{"formula": "monoclinic Fe2InO4", "sg": "Cm", "xc": "HSE06 hybrid DFT", "calculated E_g^dir [eV]": 0.99}
{"formula": "tetragonal Cs3F6Tl", "sg": "I4/mmm", "xc": "HSE06 hybrid DFT", "calculated E_g^dir [eV]": 5.91, "calculated band gap including spin-orbit coupling [eV]": 5.10, "calculated minimum direct band gap with spin-orbit coupling [eV]": 5.88}
{"formula": "monoclinic In2Na2STe3", "sg": "C2", "xc": "HSE06 hybrid DFT", "calculated E_g^dir [eV]": 2.24, "calculated band gap including spin-orbit coupling [eV]": 2.09, "calculated minimum direct band gap with spin-orbit coupling [eV]": 2.09}
{"formula": "triclinic C20H34N6NiO4", "sg": "P-1", "xc": "HSE06 hybrid DFT", "calculated E_g^dir [eV]": 2.99}
{"formula": "monoclinic KNiPaTe3", "sg": "P21/m", "xc": "HSE06 hybrid DFT", "calculated E_g^dir [eV]": 0.86}
{"formula": "trigonal AgF6NaSi", "sg": "P312", "xc": "HSE06 hybrid DFT", "calculated E_g^dir [eV]": 5.17, "calculated band gap including spin-orbit coupling [eV]": 4.99, "calculated minimum direct band gap with spin-orbit coupling [eV]": 5.05}
{"formula": "MgSeO4", "sg": "I-4", "xc": "HSE06 hybrid DFT", "calculated E_g^dir [eV]": 6.30, "calculated band gap including spin-orbit coupling [eV]": 6.28}
{"formula": "hexagonal Bi2Ca3Li3Sb", "sg": "P-62m", "xc": "HSE06 hybrid DFT", "calculated E_g^dir [eV]": 1.40, "calculated band gap including spin-orbit coupling [eV]": 0.95, "calculated minimum direct band gap with spin-orbit coupling [eV]": 0.95}
{"formula": "orthorhombic Br2DyErSe2", "sg": "Pmm2", "xc": "HSE06 hybrid DFT", "remark": "4f levels left out", "calculated E_g^dir [eV]": 3.16}
{"formula": "CsSeO2Cl", "sg": "P21/m", "xc": "HSE06 hybrid DFT", "calculated E_g^dir [eV]": 3.26, "calculated band gap including spin-orbit coupling [eV]": 3.23}
{"formula": "orthorhombic CuInO5P", "sg": "Pnma", "xc": "r2SCAN meta-GGA", "calculated E_g^dir [eV]": 1.82}
{"formula": "orthorhombic AuHRb", "sg": "Cmmm", "xc": "HSE06 hybrid DFT", "calculated E_g^dir [eV]": 1.55, "calculated band gap including spin-orbit coupling [eV]": 0.90, "calculated minimum direct band gap with spin-orbit coupling [eV]": 1.62}
{"formula": "orthorhombic Bi2Rh2ScTa", "sg": "Pmn21", "xc": "HSE06 hybrid DFT", "calculated E_g^dir [eV]": 1.16, "calculated band gap including spin-orbit coupling [eV]": 0.97, "calculated minimum direct band gap with spin-orbit coupling [eV]": 1.13}
{"formula": "monoclinic Gd2Ge2O7", "sg": "C2/m", "xc": "HSE06 hybrid DFT", "calculated E_g^dir [eV]": 5.75}
{"formula": "CsAgPb2Br6", "sg": "R3", "xc": "r2SCAN+rVV10", "calculated E_g^dir [eV]": 2.83, "calculated band gap including spin-orbit coupling [eV]": 1.83}
{"formula": "monoclinic AgMoO6Sr2", "sg": "P21/c", "xc": "HSE06 hybrid DFT", "calculated E_g^dir [eV]": 1.46}
{"formula": "Na2(BH4)F", "sg": "R3m", "xc": "r2SCAN meta-GGA", "calculated E_g^dir [eV]": 5.33}
{"formula": "orthorhombic F8Mn2NaV", "sg": "Cmmm", "xc": "HSE06 hybrid DFT", "calculated E_g^dir [eV]": 3.40}
{"formula": "zinc-blende AlAs", "sg": "F-43m", "xc": "HSE06 hybrid DFT", "calculated E_g^dir [eV]": 2.93, "measured": "smallest direct gap = 3.13 eV"}
{"formula": "CeEuAl2O6", "sg": "Imm2", "xc": "HSE06 hybrid DFT", "calculated E_g^dir [eV]": 0.30}
{"formula": "cubic AlHfLiPt", "sg": "F-43m", "xc": "HSEsol", "calculated E_g^dir [eV]": 2.58, "calculated band gap including spin-orbit coupling [eV]": 1.88, "density [g/cm³]": 11.10, "signed distance to the hull of all other phases (positive above) [meV/atom]": -114}
{"formula": "trigonal Ag2SrTe2", "sg": "P-3m1", "xc": "HSE06 hybrid DFT", "calculated E_g^dir [eV]": 1.77, "calculated band gap including spin-orbit coupling [eV]": 1.51, "calculated minimum direct band gap with spin-orbit coupling [eV]": 1.51}
{"formula": "orthorhombic Ag2HgSe4Si", "sg": "Pmn21", "xc": "HSE06 hybrid DFT", "calculated E_g^dir [eV]": 1.01, "density [g/cm³]": 6.06, "signed distance to the hull of all other phases (positive above) [meV/atom]": -6}
{"formula": "δ-Gd6O12U", "xc": "r2SCAN meta-GGA", "calculated E_g^dir [eV]": 1.99, "calculated band gap including spin-orbit coupling [eV]": 1.83}